At the r²SCAN+rVV10 level, Al2SnTe [I-42d] shows a volume of the unit cell of 480.2 Å³, a number of atoms in the cell of 16 and a volume per atom of 30.01 Å³.
At the SevenNet-0 (machine-learned potential) level, Cd4Hg2Se2TeS3 [C2, No. 5] shows a volume of the unit cell (Z = 2) of 702.9 Å³.
According to GGA-PBEsol, YHfSb [P4/nmm] has a volume of the unit cell (6 atoms) of 145.3 Å³.
At the PET-OMAD-S (machine-learned potential) level, Ti4BiN2S [P-6m2, No. 187] shows a volume of the unit cell of 107.1 Å³ and a number of atoms in the cell of 8.
At the r²SCAN level, Ti5CuP2 [Cmcm, No. 63] shows a volume of the unit cell of 471.0 Å³ and a number of atoms in the cell of 32.
At the MEAM (force field) level, Fe2Mn [I4/mmm, No. 139] shows a volume of the unit cell (Z = 2) of 71.90 Å³.
At the MACE-MPA-0 (machine-learned potential) level, Ti2Ga [P63/mmc] shows a volume of the unit cell of 97.51 Å³, a number of formula units Z of 2 and a volume per atom of 16.25 Å³.
According to r²SCAN, BaCa2H5F [P4/nmm, No. 129] has a volume of the unit cell of 263.3 Å³, a number of atoms in the cell of 18 and a volume per atom of 14.63 Å³.
At the r²SCAN+rVV10 level, NaMg2GaTe4 [I-4, No. 82] shows a volume of the unit cell of 537.0 Å³ and a number of atoms in the cell of 16.
At the PET-OMAD-S (machine-learned potential) level, ZrTiN2 [R-3m, No. 166] shows a volume of the unit cell (hexagonal axes) of 126.5 Å³ and a number of formula units Z of 3.
At the r²SCAN level, cubic cesium lithium molybdate shows a volume of the unit cell of 595.8 Å³ and a number of formula units Z of 4.
At the r²SCAN level, CeNpPSe [R3m, No. 160] shows a volume of the unit cell (hexagonal axes) of 309.2 Å³ and a number of formula units Z of 3.